First-principles data

formula, symmetry, case, observed, method, remark, net spin moment [Bohr magnetons per atom]
Fr2CuCrSe4, Fddd, -, -, r2SCAN+rVV10, -, 0.12
Au4 F1 P2 Y1, Cmmm, -, -, r2SCAN+rVV10, -, 0.00
Co1 Ni3, P63/mmc, +1.2% equibiaxial strain in (0001), "unstrained Co0.25Ni0.75 (alloy, Fm-3m): saturation moment per atom = 0.89 μB", hybrid DFT (HSE06), -, 1.09
ferric oxide, R-3c, -, "saturation moment per atom = 0.002 μB (α (hematite), in a saturating field, along perpendicular to [111], weak ferromagnetic moment of canted antiferromagnet)", HSE03, -, 0.40
Bi1 Sb1 Sr4 Te1, I212121, -, -, r2SCAN+rVV10, -, 0.00
C2 Cr3 La2 Li1 O12, P-1, -, -, DFT (r2SCAN), the magnetic order is undecided, 0.00
CrNi5, Cmmm, -, -, DFT (r2SCAN), -, 0.84
Fe2 Pt1 W1, I-4m2, -, -, DFT (LDA), -, 0.59
Ca1 Ni9 Y2, R3m, -, -, DFT (r2SCAN), -, 0.18
V2Fe3Al, P4/mmm, -, -, DFT (r2SCAN), doubtful, 0.14
Fe1 Ga1 Ir2, I4/mmm, -, -, DFT (r2SCAN), -, 1.16
Sr4AgZn2, I4/mmm, -, -, DFT (r2SCAN), -, 0.00
Y5Pd2Ag, I4/mcm, -, -, DFT (r2SCAN), -, 0.08
Hg3Ge23, Pm-3n, -, -, r2SCAN+rVV10, -, 0.00
I1 N1 U1, P4/nmm, -, -, rev-vdW-DF2, -, 0.67
Tl2Mn3S6, C2/m, -, -, DFT (r2SCAN), -, 1.00